Calculated properties

GaIr₂O₆ [P4₂/mnm, #136], (110) surface plane / r2SCAN meta-GGA / γ_surf 1.54 J/m²
ML HfSe₂/Nb(110) / r2SCAN+rVV10 / work per unit area to rigidly separate the interface 1.76 J/m² / monolayer–substrate separation 2.22 Å / contact work function 4.70 eV / vacuum level (VL) shift due to the added sheet 0.0675 eV